{"compound": "ScNb4C4H", "space_group": "I4/m", "system": "(001) slab", "method": "r2SCAN", "work function [eV]": 3.4}
{"compound": "Ag1 Al3 Ti2", "space_group": "P3m1", "method": "MS-PBEl", "density of states within about 0.2 eV of the Fermi level [states/eV per atom]": 0.637}